Calculated properties

We ran r2SCAN+rVV10 on RbMgAsCl6 (P312) and found that its electron mass (in the ab plane) is 2.1 m_e and its electron mass (along c) is 1.6 m_e.
When U2Pd2Sn (P4/mbm) is calculated with DFT-r2SCAN, the plasma frequency is 1.43 eV, the rms Fermi velocity is 1.28 ×10⁵ m/s, the resistivity times mean free path is 35.8 ×10⁻¹⁶ Ω m², the lowest plasma frequency is 1.29 eV, the highest plasma frequency is 1.66 eV and the resistivity times mean free path along best axis is 28.6 ×10⁻¹⁶ Ω m².
We ran DFT-r2SCAN on Al2GeO4 (Ama2) and found that its largest longitudinal e is 0.70 C/m², its largest longitudinal d is 10.9 pC/N, its largest shear d is 18.9 pC/N, its size of hydrostatic d is 10.5 pC/N, its largest longitudinal g is 176 mV m/N and its largest thickness coupling k2 is 8.9 %.
When Sc2HfVO6 (R3) is calculated with r2SCAN+U and HSE06, the largest shear thickness coupling k2 is 0.4 %, the largest clamped film e31f is 0.40 C/m² and the largest harvesting figure is 1.2 GPa.